compound, theory, remark, Allen-Feldman thermal conductivity at 300 K [W/(m K)], thermal diffusivity at 300 K [mm²/s]
amorphous Zn51Al35Ga7Mg7 oxide, r2SCAN+rVV10, a learned potential made the glass; this method failed its lab check; its conductivities tend to be low, 0.855, 0.336
amorphous Si₀.₉Y₀.₁O₀.₈₂N₀.₇₅, r2SCAN+rVV10, a learned potential made the glass; this method failed its lab check; its conductivities tend to be low, 1.02, 0.528
"amorphous SiO₂–CaO (60 mol% SiO₂, 40 mol% CaO)", r2SCAN+rVV10, a learned potential made the glass; this method failed its lab check; its conductivities tend to be low, 0.826, 0.411
amorphous Hf78La22 oxynitride with 44% N, r2SCAN+rVV10, a learned potential made the glass; this method failed its lab check; its conductivities tend to be low, 0.754, 0.331
amorphous Sb₉Se₉₁ (at.%), r2SCAN+rVV10, a learned potential made the glass; this method failed its lab check; its conductivities tend to be low, 0.134, 0.104
amorphous Al₀.₆Si₀.₄O₁.₀₉N₀.₄, r2SCAN+rVV10, a learned potential made the glass; this method failed its lab check; its conductivities tend to be low, 1.28, 0.578
amorphous Al₀.₆La₀.₄O₀.₆₉N₀.₅₄, r2SCAN+rVV10, a learned potential made the glass; this method failed its lab check; its conductivities tend to be low, 0.798, 0.380
"amorphous HfO₂–Al₂O₃ (85.7 mol% HfO₂, 14.3 mol% Al₂O₃)", r2SCAN+rVV10, a learned potential made the glass; this method failed its lab check; its conductivities tend to be low, 0.829, 0.330
amorphous B₃₅N₃₆Si₂₉ (ρ = 2.561 g/cm³), r2SCAN+rVV10, a learned potential made the glass; this method failed its lab check; its conductivities tend to be low, 1.11, 0.549
amorphous Al81Ta7Hf6La6 oxide, r2SCAN+rVV10, a learned potential made the glass; this method failed its lab check; its conductivities tend to be low, 1.14, 0.467
amorphous Ge₉Te₇₁S₂₀ (at.%), r2SCAN+rVV10, a learned potential made the glass; the alloy has partly unmixed; this method failed its lab check; its conductivities tend to be low, 0.140, 0.119
amorphous Si₀.₆₆Ca₀.₃₄O₀.₅₃N₀.₇₆, r2SCAN+rVV10, a learned potential made the glass; this method failed its lab check; its conductivities tend to be low, 0.960, 0.469
amorphous Ga₂O₃-SnO₂-In₂O₃ (molar ratio 29.5:48.5:22), r2SCAN+rVV10, a learned potential made the glass; this method failed its lab check; its conductivities tend to be low, 0.807, 0.322
amorphous Al65Hf19Ti16 oxide, r2SCAN+rVV10, a learned potential made the glass; this method failed its lab check; its conductivities tend to be low, 1.16, 0.456
"amorphous ZnO–Ga₂O₃–Al₂O₃–ZrO₂ (65.4 mol% ZnO, 15.1 mol% Ga₂O₃, 10.7 mol% Al₂O₃, 8.8 mol% ZrO₂)", r2SCAN+rVV10, a learned potential made the glass; this method failed its lab check; its conductivities tend to be low, 0.808, 0.313
amorphous As10Te90, r2SCAN+rVV10, a learned potential made the glass; this method failed its lab check; its conductivities tend to be low, 0.140, 0.124
"amorphous ZnO–SnO₂–Al₂O₃–In₂O₃ (49.1 mol% ZnO, 28.2 mol% SnO₂, 12.9 mol% Al₂O₃, 9.8 mol% In₂O₃)", r2SCAN+rVV10, a learned potential made the glass; this method failed its lab check; its conductivities tend to be low, 0.802, 0.310
"amorphous In₂O₃-Ga₂O₃ (29 mol% Ga₂O₃, balance In₂O₃)", r2SCAN+rVV10, a learned potential made the glass; this method failed its lab check; its conductivities tend to be low, 0.778, 0.314
amorphous Al68Hf19Si13 oxide, r2SCAN+rVV10, a learned potential made the glass; this method failed its lab check; its conductivities tend to be low, 1.01, 0.434
amorphous Si65Ge15B11La9 oxide, r2SCAN+rVV10, a learned potential made the glass; this method failed its lab check; its conductivities tend to be low, 0.669, 0.389